r2SCAN+rVV10 predicts that AgIrI4 [C2/m] has a formation energy of -0.18 eV/atom.
r2SCAN+rVV10 shifted to the HSE06 gap predicts that Y(NH3)(BH4)3 [Cmc21] has a refractive index at long wavelengths of 1.66, an electronic permittivity of 2.76, a refractive index at 589 nm of 1.69, a birefringence at long wavelengths of 0.026, a birefringence at 589 nm of 0.029 and a Abbe number of 40.
r2SCAN gives UAl [Pmma] a states at the Fermi level of 1.14 per eV per atom.
PBEsol gives NiV2O6 [C2/m] a largest spin moment on one atom of 1.461 μB.